Computed values

We ran r2SCAN-L on SnGeP2 (I-42d) and found that its unit cell volume (16 atoms) is 365.9 Å³. We ran EAM (force field) on TiAu3 (Pmmn) and found that its unit cell volume is 140.4 Å³, its number of atoms in the cell is 8 and its volume per atom is 17.55 Å³. When MoTe2 (Pa-3) is calculated with PET-OMat-S (machine-learned potential), the unit cell volume (12 atoms) is 305.7 Å³. We ran r2SCAN on Cd2MgS3 (Cc) and found that its unit cell volume (Z = 4) is 586.2 Å³. When Sc2SnSe (R-3m) is calculated with LDA, the cell volume V (hexagonal axes, Z = 3) is 252.5 Å³ and the volume per atom is 21.04 Å³. We ran r2SCAN on Zn2SiTe4 (I-4) and found that its unit cell volume (Z = 2) is 416.2 Å³. When HfTiSi4 (Pm) is calculated with r2SCAN, the cell volume V (6 atoms) is 91.29 Å³. We ran PBEsol on Zr7Ta8CrC16 (P-1) and found that its unit cell volume is 369.6 Å³ and its number of formula units Z is 1. We ran HSE06 on CaGeO3 wollastonite (P-1) and found that its cell volume V (30 atoms) is 437.4 Å³. When Mg2Pd3PtCu2 (I-4m2) is calculated with r2SCAN, the unit cell volume is 227.5 Å³ and the number of atoms in the cell is 16. We ran r2SCAN on Cu2ZnI4 (I-42m) and found that its cell volume (Z = 2) is 439.2 Å³ and its volume per atom is 31.37 Å³. We ran r2SCAN on NaIn2F7 (C2) and found that its cell volume V is 489.6 Å³ and its number of formula units Z is 4. We ran MEAM (force field) on Mn4Fe3Ni (Fmm2) and found that its cell volume V is 384.4 Å³ and its number of atoms in the cell is 32. We ran PBE on Ti2GeO6 (C222) and found that its volume of the unit cell (Z = 2) is 346.2 Å³. When γ-TiCu (P4/nmm) is calculated with SevenNet-0 (machine-learned potential), the cell volume is 57.52 Å³ and the number of atoms in the cell is 4. When ZnCd4SSe4 (Imm2) is calculated with HISS, the cell volume V is 530.3 Å³ and the number of formula units Z is 2. When rock-salt InSb (Fm-3m) is calculated with r2SCAN, the unit cell volume is 225.3 Å³, the number of atoms in the cell is 8 and the volume per atom is 28.16 Å³. We ran LDA on ScInN2 (R-3m) and found that its unit cell volume (hexagonal axes) is 137.9 Å³, its number of formula units Z is 3 and its volume per atom is 11.49 Å³. When CaBeGe (P4/nmm) is calculated with r2SCAN, the volume of the conventional unit cell (Z = 2) is 111.7 Å³. When Mg6PtAg5 (Cmmm) is calculated with r2SCAN, the conventional cell volume is 421.4 Å³ and the number of atoms in the cell is 24. We ran r2SCAN+rVV10 on Be4SnS4 (R3m) and found that its conventional cell volume (hexagonal axes) is 432.0 Å³ and its number of formula units Z is 3. We ran r2SCAN+rVV10 on Cd2SeS (P3m1) and found that its unit cell volume is 106.7 Å³, its number of atoms in the cell is 4 and its volume per atom is 26.68 Å³. We ran PBE on Ge3Si (P-4m2) and found that its unit cell volume (4 atoms) is 92.32 Å³. When BiSbTe3 (C2/m) is calculated with PBEsol (remark: doubtful: it relaxed to a cell whose proportions differ from the given one's by over 8%), the cell volume (20 atoms) is 644.9 Å³ and the volume per atom is 32.25 Å³.